First-principles data

- Bi₃Ni₉As₈ (space group R3̄m, No. 166), (0001) slab: RPBE adsorption energy of H by RPBE 0.58 eV
- RuLaGe (space group P4/nmm, No. 129), (001) slab: RPBE adsorption energy of H by RPBE -0.01 eV, adsorption energy of CH3 by RPBE 0.83 eV, adsorption energy of H less that of CH3 by RPBE -0.85 eV
- UNiAs2 (space group P4/nmm), (001) surface: RPBE adsorption energy of H by RPBE 0.04 eV
- NdRh2In7 (space group I4/mmm), (001) surface: RPBE adsorption energy of H by RPBE 0.07 eV, adsorption energy of CH3 by RPBE 1.06 eV, adsorption energy of H less that of CH3 by RPBE -0.98 eV
- Os₂RuRe₂ (space group Ama2, No. 40), (100) slab: RPBE adsorption energy of H by RPBE -0.43 eV, adsorption energy of N by RPBE -1.23 eV, adsorption energy of H less that of N by RPBE 0.80 eV
- Pd4InAl3 (space group P21), (100) surface: RPBE adsorption energy of H by RPBE 0.34 eV, adsorption energy of CO by RPBE -0.67 eV, adsorption energy of H less that of CO by RPBE 1.01 eV
- Zn₄Cu₅Ni₂ (space group Immm, No. 71), (001) slab: RPBE (remark: relaxed again to a volume 8% larger than its try's) adsorption energy of H by RPBE 0.02 eV, adsorption energy of CH3 by RPBE 1.06 eV, adsorption energy of H less that of CH3 by RPBE -1.04 eV
- PbNi₂Nd₄Sb₃ (space group Cmm2, No. 35), (001) slab: RPBE adsorption energy of H by RPBE -0.07 eV, adsorption energy of CH3 by RPBE 1.21 eV, adsorption energy of H less that of CH3 by RPBE -1.27 eV